formula & space group & system & functional & remark & formation energy [eV/atom] \\
\hline
Cd3ZnS4 & P3m1 & - & DFT (LDA) & - & -0.71 \\
Lu4SiGe3S4 & I-42m & - & optB86b-vdW & doubtful: it includes the strain energy of another functional's geometry & -1.40 \\
weberite-type Nd3NbO7 & Pnma & - & DFT (r2SCAN) & - & -3.52 \\
NaGeBO3 & P63 & - & hybrid DFT (HSE06) & - & -1.95 \\
Pd4Ag3Bi & I4/mmm & - & DFT (r2SCAN) & - & -0.14 \\
SrCd2Br6·8H2O & P21212 & - & r²SCAN+rVV10 & - & -1.21 \\
HfW2C3 & P-3m1 & - & LAK & - & -0.18 \\
RbPaSe2Cl & P21/m & - & r²SCAN+rVV10 & - & -1.85 \\
Ti2AlB6 & P6/mmm & - & DFT (r2SCAN) & - & -0.72 \\
AlxSc1−xN (x = 0.933) & P63mc & random mixed crystal & DFT (r2SCAN) & - & -1.63 \\
LaTbMgAl & F-43m & - & DFT (r2SCAN) & - & -0.29 \\
ZnSnBi2 & I-42d & - & PET-OMAD-S (machine-learned potential) & - & 0.10 \\